First-principles data

Cr7Mn (R-3m, rhombohedral) by DFT (r2SCAN) -> V_zz at the Mn nucleus 0.20 ×10²¹ V/m², asymmetry parameter of the electric field gradient at Mn 0.00, absolute value of the nuclear quadrupole coupling constant of manganese 1.61 MHz, maximum manganese nuclear quadrupole resonance (NQR) frequency 0.482 MHz